{"formula": "HfGeSe", "sg": "P4/nmm", "case": "valence-band holes", "xc": "HSE06+SOC", "S at carrier concentration 1e+18 cm⁻³ and T = 600 K [uV/K]": 19, "S at carrier concentration 1e+19 cm⁻³ and T = 600 K [uV/K]": 21, "S at carrier concentration 1e+20 cm⁻³ and T = 600 K [uV/K]": 41, "S at carrier concentration 1e+21 cm⁻³ and T = 600 K [uV/K]": 62}
{"formula": "Zn₂GeF₆", "sg": "P3̄1m", "case": "valence-band holes", "xc": "HSE06+SOC", "S at carrier concentration 1e+18 cm⁻³ and T = 600 K [uV/K]": 662, "S at carrier concentration 1e+19 cm⁻³ and T = 600 K [uV/K]": 464, "S at carrier concentration 1e+20 cm⁻³ and T = 600 K [uV/K]": 271, "S at carrier concentration 1e+21 cm⁻³ and T = 600 K [uV/K]": 113}